Calculated properties

Al4Fe3Mn (space group P4/mmm) was studied in r2SCAN meta-GGA, where its volume dependence of the magnetic moment, ∂ln m/∂ln V equals 0.93 and its bulk modulus equals 129 GPa. Within r2SCAN meta-GGA, ScZr2Au3 (space group Cmmm) is found to have a volume dependence of the magnetic moment, ∂ln m/∂ln V of 0.80 and a bulk modulus of 130 GPa.